* Ba₂OSe (Cmc2₁): r2SCAN+rVV10 5p orbital population per Ba atom (occupied states) 6.0, VBM-referenced center of mass of the occupied Ba 5p partial DOS -11.38 eV, 2p orbital population per O atom (occupied states) 5.4, VBM-referenced center of mass of the occupied O 2p partial DOS -0.98 eV, 4p orbital population per Se atom (occupied states) 5.4, VBM-referenced center of mass of the occupied Se 4p partial DOS -0.67 eV
* tetragonal Mo5Si3 (I4/mcm), (101) surface: DFT (r2SCAN) work function Φ 4.43 eV
* ZrVS₂Se₂ (P-3m1): hybrid DFT (HSE06) maximum spin magnetic moment on a single atom 1.378 Bohr magnetons
* Fe₃Ta₂La (P4/mmm), treated as non-magnetic: BEEF-vdW (remark: doubtful: it includes the strain energy of another functional's geometry) energy relative to the ferromagnetically initialized state -0.02 meV per Fe atom
* CaSr₂BN₃ (P4/mmm): DFT-PBEsol formation energy per atom -1.06 eV per atom
* BeAs₂ (C2/c), C-for-As substitution (C_As), Wyckoff position 8f (0.17, 0.06, 0.93), at the chemical potential limit most favorable to the defect: r2SCAN with HSE06 band edges charge-state 0 formation energy (EF at the VB maximum) 2.66 eV, charge-state -1 formation energy (EF at the VB maximum) 2.69 eV
* ZnRhCa₂O₆ (C2/m), P = 10 GPa: DFT (r2SCAN) mean atomic volume 10.9 A^3/atom
* ZnGa2S4 (P-42m), S on Ga's site: r2SCAN with HSE06 band edges emission linewidth at 300 K for electron capture by the 0 charge state 0.41 eV
* Ga₂YLaO₆ (P31m): DFT (r2SCAN) calculated density 5.85 g/cm3, signed distance to the hull of all other phases (positive above) 115 meV per atom, E_coh 5.97 eV per atom
* HgCd2Te2Se (Cmc21), at 300 K: r2SCAN+rVV10 lattice thermal conductivity 0.77 W m⁻¹ K⁻¹, monoisotopic lattice thermal conductivity 0.77 W m⁻¹ K⁻¹, κL at 100 nm grain size 0.56 W m⁻¹ K⁻¹, phonon thermal diffusivity 0.62 mm²/s, isochoric volumetric heat capacity 1.24 MJ/(m³ K), heat-capacity-weighted relative anharmonic linewidth (% of phonon frequency) 6.2
* CdS (P6₃mc), vacancy on the S sublattice (V_S), site 2a: 0 0 0.19: r2SCAN+rVV10 with HSE06 band edges transition level ε(2+/0) measured from the VBM 1.07 eV, transition level ε(2+/0) measured down from the CBM 1.12 eV
* GeO₂ (I-4m2), at T = 600 K: DFT (r2SCAN) third-order anharmonic force in classically sampled thermal configurations as a percent of the harmonic force 21
* NiFeCaGe₂ (I-4m2): r2SCAN + spin-orbit coupling magnetocrystalline anisotropy energy per unit volume -0.78 MJ/m³, E_MAE -0.41 meV per magnetic atom
* Cr₂BiCaO₆ (Pmn2₁): r2SCAN+U shortest Cr–O bond length 1.95 angstrom, shortest Bi–O bond length 2.29 angstrom, shortest Ca–O bond length 2.31 angstrom
* SiP₂Se₆ (R3): r2SCAN and r2SCAN+rVV10 refractive index n⊥ for polarisation normal to c 3.130, n (E ∥ c) 2.320
* Ca3Al2N4 (C2/c): DFT (r2SCAN) phonon cutoff frequency 792 1/cm, ωLO,max at Γ 792 1/cm, average phonon frequency 380 1/cm, Debye temperature θD from the average phonon frequency 728 K, largest phonon DOS gap 0 1/cm, phonon zero-point energy EZP 70.6 meV per atom
* Al₂ZnLaSi (I4mm): DFT (r2SCAN) formation energy per atom -0.48 eV per atom
* NiSrTeO₆ (P312): r2SCAN+U elastic shear modulus 55 GPa, Young's modulus 141 GPa
* MgGeAs₂(001) on ThS₂(100): r2SCAN+rVV10 shortest distance across the interface 2.35 angstrom
* Hg₄Ag₅P₈Cl₅ (C2/m): DFT (r2SCAN) mean atomic volume 22.2 A^3/atom
* InZnCa₆ (I4/mmm): DFT (r2SCAN) stiffness coefficient c11 44.9 GPa, stiffness coefficient c12 10.8 GPa, stiffness coefficient c13 18.2 GPa, stiffness coefficient c33 32.9 GPa, stiffness coefficient c44 21.4 GPa, stiffness coefficient c66 19.8 GPa
* PtCaGe (P6₃/mmc): DFT-PBEsol lowest optical-branch frequency at the BZ center (negative for an imaginary mode) 57.48 1/cm
* WV₄Hf (F-43m), lattice fixed to that of TiV₄W: hybrid DFT (HSE06) computed bandgap energy 0.00 eV
* AgCoSrP (P4/nmm): DFT (r2SCAN) stiffness coefficient c11 140 GPa, stiffness coefficient c12 39.6 GPa, stiffness coefficient c13 35.3 GPa, stiffness coefficient c33 91.3 GPa, stiffness coefficient c44 11.2 GPa, stiffness coefficient c66 61.3 GPa
* SnMn₂CeO₆ (R3): r2SCAN+U 5d orbital population per Ce atom (occupied states) 1.5, VBM-referenced center of mass of the occupied Ce 5d partial DOS -4.13 eV, 4f orbital population per Ce atom (occupied states) 0.9, VBM-referenced center of mass of the occupied Ce 4f partial DOS -2.22 eV, 3d orbital population per Mn atom (occupied states) 5.2, VBM-referenced center of mass of the occupied Mn 3d partial DOS -2.40 eV
* Zn₅NbZr₄ (P4/mmm), neutral vacancy on the Zn sublattice (V_Zn) (site 1 of 3), 40-atom supercell, elemental reference states: vdW-DF2 (remark: doubtful: it includes the strain energy of another functional's geometry) energy of formation 1.07 eV
* NbCr₃Cu₂S₈ (C2): DFT (r2SCAN) (remark: has imaginary modes; without LO-TO splitting) highest phonon wavenumber at q = 0 (without LO–TO splitting) 405 1/cm
* Ni₅HfAs (P4/mmm), lattice fixed to that of TiNi₅As: PBEsol+DMFT maximum PM-phase persistent d-shell moment 0.041 Bohr magnetons, maximum equal-time d-shell moment 1.014 Bohr magnetons, m*/m_band 1.225
* Hf3Fe2In3 (P-62m): DFT (r2SCAN) electric field gradient Vzz at Hf 21.3 ×10²¹ V/m², EFG asymmetry (Hf) 0.07, absolute value of the nuclear quadrupole coupling constant of hafnium 1732 MHz, highest-frequency Hf NQR line 371 MHz, electric field gradient Vzz at Fe -3.83 ×10²¹ V/m², EFG asymmetry (Fe) 0.00
* TaHoEu₂O₆ (P2₁/c): hybrid DFT (HSE06) high-frequency dielectric constant 4.44, optical refractive index 2.11, birefringence 0.019, R (below Eg) 0.127, αel 17.6 Å³ per formula unit
* CaFe2O4-type Y₂SrO₄, N-for-O substitution (N_O), Wyckoff position 4c at (0.29, 0.25, 0.82), growth conditions giving the defect its lowest formation energy: r2SCAN with HSE06 band edges (remark: further charges may be stable) formation energy ΔEf with the Fermi level at the center of the bandgap 1.42 eV
* In₂RhSm (Cmcm): DFT (r2SCAN) worst-axis ρ0λ 19.3 ×10⁻¹⁶ Ω m²